| compound | space group | functional | result |
|---|---|---|---|
| RbHgI | P4/nmm, #129 | r2SCAN+rVV10 | electron effective mass for density of states calculations 0.78 m0; effective density of states in the conduction band at room temperature 1.7e+19 cm⁻³; energy separation to the next conduction band 0.00 eV; valence-band hole effective mass 0.66 m0; m_h* (DOS) 1.4 m0; effective valence band density of states (300 K) 4.4e+19 cm⁻³ |
| Y3Ni7Zn2 | R-3m, #166 | r2SCAN | calculated bandgap 0.0 eV |
| Sr9Y2O12 | P-3m1, #164 | r2SCAN+rVV10 | modulus of rigidity (G) 59 GPa; Young's modulus 149 GPa |
| Hg2TeBr3 | P21/c, #14 | r2SCAN and r2SCAN+rVV10 | static dielectric constant ε_0 17 |
| PtAuSn6 | C2/m | r2SCAN | partial DOS of Pt 5d states at E_F per eV and Pt atom 0.12; partial DOS of Au 5d states at E_F per eV and Au atom 0.048; partial DOS of Sn 5s states at E_F per eV and Sn atom 0.050; partial DOS of Sn 5p states at E_F per eV and Sn atom 0.55 |
| Sc2HfZr4Ti | P4/mmm, #123 | r2SCAN | DOS(E_F) (with SOC) 1.33 per eV per atom; cohesive energy with SOC 5.04 eV per atom |
| SrGa2P2 | P2/m, #10 | r2SCAN | calculated bandgap 0.7 eV |
| Rb4EuI6 | R-3c, #167 | r2SCAN+rVV10 | energy offset ΔE to the next same-spin valence band 0.00 eV; depth of the opposite-spin valence-band top below the VBM 2.83 eV |